PBEsol predicts that stishovite (SiO2) [P42/mnm, no. 136] has a unit-cell volume of 47.20 Å³, a number of formula units Z of 2 and a volume per atom of 7.866 Å³.
HSE06 predicts that Au2CoSnS4 [I-42m, no. 121] has a unit-cell volume of 341.2 Å³ and a number of formula units Z of 2.